Simulation summary

Formula & Space group & Theory & V/N [Å^3/atom] \\
\hline
Mo$_{2}$Ta & P$\bar{3}$m1, No. 164 & EAM (force field) & 16.3 \\
YTeI & Pmmn & r2SCAN+rVV10 & 38.1 \\